Calculated properties

crystal & space group & method & hyperbolic window width [eV] & ⟨ε$_{2}$^inter⟩ (800–2500 nm) \\
\hline
Lu$_{2}$Pd$_{2}$Pb & P4/mbm & r2SCAN & 0.00 & 36 \\
BaIn8 & I4/mmm & r2SCAN & 0.00 & 73 \\
Ca2Zn3Al5 & P-4m2 & r2SCAN & 0.13 & 28 \\
Y$_{8}$Ge$_{3}$PTe$_{4}$ & R$\bar{3}$m & r2SCAN+rVV10 & 0.00 & 4.7 \\
La$_{7}$In$_{3}$N$_{2}$ & Cmmm & r2SCAN & 0.00 & 30 \\
Ca$_{6}$Ga$_{5}$ & Immm & r2SCAN & 0.00 & 41 \\
La$_{4}$IrPTe$_{2}$ & P2/m & r2SCAN+rVV10 & 0.10 & 5.9 \\
Sr$_{2}$Pd$_{3}$Ga$_{4}$Al & P$\bar{4}$m2 & r2SCAN & 0.00 & 37 \\
CaPd5Si2 & Immm & r2SCAN & 0.00 & 37 \\
Ba$_{2}$Ag$_{3}$Sn$_{6}$ & P$\bar{6}$2m & r2SCAN & 0.00 & 40 \\
Zn3Sn & P-1 & r2SCAN & 0.00 & 52 \\
Pd$_{2}$AuSn$_{4}$ & R$\bar{3}$m & r2SCAN & 0.00 & 38 \\
Mg$_{2}$Ag$_{5}$Al & Pbam & r2SCAN & 0.00 & 22 \\
Ca$_{3}$Pt$_{3}$Si & C2/m & r2SCAN & 0.00 & 32 \\
MgZr4C2Bi & P-6m2 & r2SCAN & 0.00 & 31 \\
LaMgPd$_{4}$Sb$_{2}$ & R$\bar{3}$m & r2SCAN & 0.00 & 28 \\
MgCoZn$_{12}$ & C2/m & r2SCAN & 0.00 & 46 \\
CaRuIrB2 & I-4m2 & r2SCAN & 0.00 & 4.2 \\
La$_{3}$Sc$_{7}$Pt$_{4}$ & C2/m & r2SCAN & 0.00 & 39 \\
Tm2Ni3B6 & Cmmm & r2SCAN & 0.00 & 36 \\
La2MgAl & Imm2 & r2SCAN & 0.00 & 44 \\
Mg$_{4}$Ag$_{15}$Al & P4/mmm & r2SCAN & 0.00 & 9.5 \\
Nb$_{2}$PtSn & P4/mmm & r2SCAN & 0.00 & 46 \\
HfCu$_{6}$Zn$_{6}$ & Immm & r2SCAN & 0.00 & 64 \\